Calculated properties

crystal  space group  case  method  remark  result  experimental value
Ba6Bi2SbN  P21/c  -  r2SCAN+rVV10  -  hull distance 126 meV atom⁻¹; cohesive energy per atom 3.64 eV atom⁻¹; ρ 5.59 g/cm³; ΔEf with SOC -1.032 eV atom⁻¹  -
CGaTa2  R3m  -  DFT-r2SCAN  -  (ρλ)_ab 9.705 10⁻¹⁶ Ω m²; ρλ along the c-axis 43.43 10⁻¹⁶ Ω m²  -
Ag4I4STe11  P1  far configuration  PET-OMat-S (machine-learned potential)  -  pair association energy (negative favors association) -0.040 eV  -
CHf2Ni2Rh4  I4/mmm  -  DFT-r2SCAN  -  absolute value of eQV_zz/h at the nickel nucleus 8.60 MHz; highest NQR transition frequency for Ni 4.30 MHz; rhodium electric field gradient (Vzz) -4.23 ×10²¹ V/m²; EFG asymmetry parameter η at the Rh site 0.86; carbon electric field gradient (Vzz) -0.31 ×10²¹ V/m²; EFG asymmetry parameter η at the C site 0.00  -
Si4Ti2Y  Immm  -  DFT-r2SCAN  -  CIELAB lightness 75; CIELAB a* 2; yellowness (b*) 6; chroma C* 7  -
L12 ScAl3  Pm-3m  -  DFT-r2SCAN  -  atomic volume 17.1 Å3/atom  -
Al5C3N  P63mc  -  DFT-r2SCAN  signs depend on the cell's orientation  second-order nonlinear coefficient d31 4.73 pm/V; second-order nonlinear coefficient d33 -2.48 pm/V  -
christelite (Cu2Zn3(SO4)2(OH)6·4H2O)  -  -  DFT-r2SCAN  without LO-TO splitting  ω_max(Γ) 3763 cm⁻¹  -
Pt2SbSn  P-6m2  -  DFT-r2SCAN  -  average atomic basin volume of platinum from Bader analysis 21.6 Å^3; average atomic basin volume of tin from Bader analysis 18.4 Å^3; average atomic basin volume of antimony from Bader analysis 20.6 Å^3  -
Co2In4SnZr4  P2/m  -  DFT-r2SCAN  -  maximum local moment m_max 1.24 μB; μ_0M_s 0.00 T; abs((N_↑ − N_↓)/(N_↑ + N_↓)) at EF 0.00 %; energy advantage of parallel spin alignment over the best alternative arrangement -57 meV per magnetic atom  -
Y3CrO6  R-3  -  DFT-r2SCAN  -  ρ 5.13 g/cm³; formation energy with respect to competing phases 33 meV atom⁻¹; cohesive energy per atom 6.80 eV atom⁻¹  -
P2S8Zn3  P-4n2  Li substitutional on Zn (Li(Zn)), under growth conditions most conducive to the defect, on the 2a site at (0, 0, 0)  r2SCAN with HSE06 band edges  further charges may be stable  defect formation energy at mid-gap -0.23 eV  -
Mn2Pt3  I4/mmm  -  DFT-PBEsol  not the ground state  atomic volume 14.4 Å3/atom  -
Bi7In12Sn2  P-6  -  r2SCAN+rVV10  -  5p orbital population per Sn atom (occupied states) 2.1; 6s orbital population per Bi atom (occupied states) 1.8; barycentre of the filled part of the Bi 6s band referenced to the Fermi energy -10.77 eV; 6p orbital population per Bi atom (occupied states) 3.1; barycentre of the filled part of the Bi 6p band referenced to the Fermi energy -2.81 eV  -
SrMnO4  P21/c  -  r2SCAN+U  -  μ_0M_s 0.14 T  -
Ag2Ca3Zn4  C2/m  -  DFT-r2SCAN  -  optical absorption per unit volume of a small spherical particle in water between 400 and 700 nm 25 μm²/μm³; optical absorption per unit volume of a small spherical particle in water between 700 and 1350 nm 5.0 μm²/μm³  -
rock-salt yttrium monoantimonide  Fm-3m  -  DFT-r2SCAN  -  ħω_p 2.1 eV; vF,rms 0.69 ×10⁶ m/s; spin-summed density of states at the Fermi energy 0.11 per eV per atom; electron–phonon coupling constant λ 0.09; transport EPC parameter 0.09; phonon energy ħω where cumulative λtr(ω) reaches λtr/2 20 meV  -
Au3La2Pt  Pmm2  -  DFT-r2SCAN  -  interband ε2 at 3 eV 11; interband ε2 at 5 eV 7.4  -
GaI4In2Na  P2/m  uniaxial strain ∥ [001]: -0.75%  rev-vdW-DF2  -  atomic volume 38.5 Å3/atom  -
Ga2PtTi2  P4/mbm  -  DFT-r2SCAN  -  Re(ε) at 633 nm 7.2; imaginary permittivity ε″ at 633 nm 24  -
kotoite-type trimagnesium diborate  -  -  r2SCAN shifted to the HSE06 gap  -  direct-transition absorption onset at α = 1 × 10⁴ cm⁻¹ 7.85 eV; calculated E_onset − Eg 0.58 eV; direct-transition absorption onset at α = 10 × 10⁴ cm⁻¹ 8.72 eV; α at 589 nm (direct transitions only) 0.00 per μm; ideal solar conversion efficiency of a 0.5 micron thick PV cell without phonon-assisted absorption 0.0 %  -
BaMgPSbSr  Cmc21  -  r2SCAN+rVV10  -  hole effective mass along [100] 0.24 m₀; hole effective mass along the b axis 1.5 m₀; c-axis hole mass mh,c 1.8 m₀  -
CsHgNdSe3  Cmcm  -  r2SCAN+rVV10  -  average Bader charge of Cs 0.81 e; average Bader charge of Nd 1.89 e; average Bader charge of Hg 0.23 e; average Bader charge of Se -0.98 e  -
AlGa4Sb5  I-4m2  Te substitutional on Sb (Te(Sb)) (site 1 of 3), 1 in every 15 substituted  DFT-HSE06  doubtful: it includes the strain energy of another functional's geometry  ΔE_sub 0.64 eV  -
AgNi2PdTi8  I4/mmm  -  DFT-PBEsol  -  calculated VBM–CBM gap 0.00 eV  -
F5NaTc  C2/c  -  DFT-r2SCAN  -  dNN(Tc–F) 1.91 Å; dNN(Na–F) 2.21 Å  -
F6HHgNa2  Pnnm  -  r2SCAN shifted to the HSE06 gap  -  refractive index along the a axis at 589 nm 1.55; real part of the refractive index for E ∥ b at 589 nm 1.55; refractive index at 589 nm for light polarized along c 1.73  -
Au3Pd12Ti  P4/mmm  -  DFT-r2SCAN  -  net spin moment with SOC 0.80 μB per formula unit  -
Ag3Cl2CoF6  P-1  -  r2SCAN+U  -  ΔE to next VB (same spin) 0.05 eV  -
LiMn2IO6  R3  -  DFT (LDA)  doubtful: it includes the strain energy of another functional's geometry  enthalpy of formation -1.50 eV atom⁻¹  -
AlAu2BaGa (100) surface  I-4m2  film thickness 4.5 Å  DFT-r2SCAN  -  average DOS within approximately ±0.2 eV of the Fermi level 0.929 states/eV per atom  -
aluminium oxide (Al2O3)  R-3  -  DFT-r2SCAN  -  ρ 3.41 g/cm³; formation energy with respect to competing phases 190 meV atom⁻¹; cohesive energy per atom 6.26 eV atom⁻¹  Al2O3 (phase not stated): cohesive energy 6.378 eV per atom (298 K, atomisation enthalpy at 25 C, from thermochemical cycle); Al2O3 (trigonal, R-3c): density 3.9 g/cm³